{"formula": "InNb2Ta", "sg": "Cmmm, No. 65", "xc": "r²SCAN", "unit cell volume [Å³]": 150.9, "number of atoms in the cell": 8}
{"formula": "NaO5PZr", "sg": "C2/c, No. 15", "xc": "GGA-PBEsol", "unit cell volume (32 atoms) [Å³]": 410.8}
{"formula": "ordered Mg0.25Cd0.25Hg0.5Se", "sg": "Pmm2, No. 25", "xc": "GGA-PBEsol", "cell volume (8 atoms) [Å³]": 224.5}
{"formula": "Cl3Cs2K", "sg": "P-3m1, No. 164", "xc": "LDA", "volume of the conventional unit cell [Å³]": 208.0, "number of atoms in the cell": 6}
{"formula": "PdAu3Ga6", "sg": "P3m1", "xc": "r²SCAN", "unit-cell volume [Å³]": 183.3, "number of atoms in the cell": 10}
{"formula": "niobium phosphide", "sg": "I41md, No. 109", "xc": "r²SCAN", "conventional cell volume [Å³]": 127.5, "number of atoms in the cell": 8}
{"formula": "IrLu2Pd", "sg": "Pmc21, No. 26", "xc": "r²SCAN", "unit cell volume (Z = 2) [Å³]": 162.0}
{"formula": "MoSi2Zr2", "sg": "P4/mbm, No. 127", "xc": "r²SCAN", "conventional cell volume [Å³]": 171.2, "number of atoms in the cell": 10, "volume per atom [Å³]": 17.12}
{"formula": "NaO4Ti2", "sg": "Pnma, No. 62", "xc": "r²SCAN", "cell volume V (Z = 4) [Å³]": 291.8}
{"formula": "In3AlP3Sb", "sg": "Amm2", "xc": "PET-OMat-S (machine-learned potential)", "volume of the unit cell [Å³]": 353.0, "number of atoms in the cell": 16}
{"formula": "Pb3Mg3SSe5", "sg": "P3m1", "xc": "HSE", "unit-cell volume (Z = 1) [Å³]": 291.2}
{"formula": "AlInZnZr", "sg": "Pmmm, No. 47", "xc": "r²SCAN", "cell volume [Å³]": 73.36, "number of atoms in the cell": 4, "volume per atom [Å³]": 18.34}
{"formula": "CdOZr3", "sg": "Cmcm, No. 63", "xc": "r²SCAN", "volume of the unit cell [Å³]": 364.5, "number of formula units Z": 4}
{"formula": "Cl6Fr2Te", "sg": "Fm-3m, No. 225", "xc": "MS2", "volume of the conventional unit cell [Å³]": 1232, "number of formula units Z": 4, "volume per atom [Å³]": 34.21}
{"formula": "InGaS3", "sg": "R32", "xc": "MACE-MPA-0 (machine-learned potential)", "volume of the conventional unit cell (hexagonal axes) [Å³]": 620.6, "number of atoms in the cell": 30}
{"formula": "AuGa", "sg": "Cmmm, No. 65", "xc": "GGA-PBEsol", "remark": "doubtful: it relaxed to a cell whose proportions differ from the given one's by over 8%", "volume of the unit cell [Å³]": 70.08, "number of atoms in the cell": 4}